First-principles data

Compound, Symmetry, System, Functional, Remark, Result
Cu₂AuGaSe₄, I4̄2m, -, DFT (r2SCAN), -, unscreened plasma frequency 3.25 eV; rms band velocity at the Fermi level 3.36 ×10⁵ m/s; resistivity–mean free path product (ρλ) 18.4 ×10⁻¹⁶ Ω m²; lowest free-carrier plasma energy 3.23 eV; maximum plasma energy ħω_p 3.30 eV; resistivity × MFP along the best axis 18.4 ×10⁻¹⁶ Ω m²
Hf₄GaAsN₂, P6̄m2, -, DFT (r2SCAN), -, Hf-5d N(E_F) per eV per Hf atom 0.48; Ga-4s N(E_F) per eV per Ga atom 0.036; Ga-4p N(E_F) per eV per Ga atom 0.32; As-4s N(E_F) per eV per As atom 0.016; As-4p N(E_F) per eV per As atom 0.084; N-2p N(E_F) per eV per N atom 0.063
V3GaC2, P63/mmc, "(10-10) surface, ending in 0.5 Ga (out of VGa) over V (out of VC), C (out of VC), VGa0.5 (out of VGa) and VC", DFT (r2SCAN), -, outward relaxation of surface Ga atoms relative to the slab center -0.14 angstrom
LaPd₂GeSb, P4/nmm, -, DFT (r2SCAN), -, average volume per atom 21.1 Å3/atom
ZnIn₂SnSb₄, I4̄2m, -, DFT (PBEsol), -, compression modulus 45 GPa
Y3Ag4Al4, Immm, -, DFT (r2SCAN), -, unscreened plasma frequency 3.95 eV; rms band velocity at the Fermi level 5.07 ×10⁵ m/s; resistivity–mean free path product (ρλ) 17.6 ×10⁻¹⁶ Ω m²; lowest free-carrier plasma energy 2.49 eV; maximum plasma energy ħω_p 5.29 eV; resistivity × MFP along the best axis 10.6 ×10⁻¹⁶ Ω m²
Hf₂VCr₃, R3̄m, -, DFT (r2SCAN), -, magnetization M 0.00 μ_B/atom
Sc₂MgAu₄Zn, R3̄m, -, DFT (r2SCAN), -, shortest Sc–Au bond length 2.82 angstrom; shortest Mg–Au bond length 2.83 angstrom; shortest Au–Zn bond length 2.86 angstrom
ZrNiCuSi₂, I4̄m2, -, DFT (r2SCAN), -, shortest Cu–Si bond length 2.29 angstrom; shortest Ni–Si bond length 2.29 angstrom; shortest Zr–Si bond length 2.88 angstrom
ZnAlON, Pmc2₁, aluminum-site magnesium, r²SCAN with HSE06 band edges, further charges may be stable, "PL FWHM (300 K, electron capture, initial charge 0) 0.51 eV"
NaReO₄, I4₁/a, -, DFT (r2SCAN), -, clamped-ion permittivity ε_∞ computed with the r2SCAN functional 3.02
Sc6NiSi2, P-62m, -, DFT (r2SCAN), -, D_calc 3.58 g/cc
TlSb4F13, I-4, -, DFT (r2SCAN), -, ΔE(VB1–VB2) 0.17 eV
YMg3Cu2, P63/mmc, -, DFT (r2SCAN), -, density of states at the Fermi level 0.63 per eV per atom
Cu₂HgSnTe₃.₆S₀.₄, I4̄2m, configurationally random alloy, r²SCAN+rVV10, -, ⟨d_NN(Cu–Te)⟩ 2.57 angstrom; ⟨d_NN(Cu–S)⟩ 2.28 angstrom; ⟨d_NN(Hg–Te)⟩ 2.82 angstrom; ⟨d_NN(Hg–S)⟩ 2.65 angstrom; ⟨d_NN(Sn–Te)⟩ 2.79 angstrom; ⟨d_NN(Sn–S)⟩ 2.51 angstrom
ilmenite NaSbO₃, -, -, DFT (r2SCAN), -, avg. Bader vol. (Na) 8.4 Å³; avg. Bader vol. (Sb) 9.2 Å³; avg. Bader vol. (O) 15.7 Å³
HfAu₅Zn₄, P4/mmm, -2% (001) biaxial strain, MACE-MPA-0 (machine-learned potential), -, "strain energy 2.665 meV per atom; average in-plane normal stress (+ tensile, − compressive) -1.198 GPa"
Ba2Au3In, Fmmm, -, DFT (r2SCAN), -, principal component of the electric field gradient at the indium site 14.6 ×10²¹ V/m²; η_Q(In) 0.33; magnitude of the In quadrupole coupling constant 273 MHz; highest pure quadrupole resonance frequency of indium 45.2 MHz
AgCu5Cl12, P-1, -, r²SCAN+U+rVV10, -, formation energy relative to the convex hull 19 meV per atom; D_calc 3.69 g/cc
C₆H₁₈Cl₂N₁₈O₄Zn, P3, -, r²SCAN+rVV10, -, principal component of the electric field gradient at the zinc site 1.85 ×10²¹ V/m²; η_Q(Zn) 0.00; magnitude of the Zn quadrupole coupling constant 5.47 MHz; highest pure quadrupole resonance frequency of zinc 1.64 MHz
Co₂Cu₅Ni₅, C2/m, +0.75% (001) biaxial strain, DFT (PBEsol), -, average volume per atom 10.8 Å3/atom
Na₄SnSe₄, P4̄2₁c, -, r²SCAN+rVV10, -, C11 41.0 GPa; C12 11.0 GPa; C13 17.3 GPa; C33 53.4 GPa; C44 5.9 GPa; C66 11.6 GPa
Ti₂Bi, I4/mmm, "(100)-oriented surface, 10.2 Å thick film", DFT (PBEsol), -, surface energy per unit area 1.47 J/m2
LiAg₅F₈, C2, -, DFT (r2SCAN), -, separation of the two highest valence bands in the VBM spin channel 0.04 eV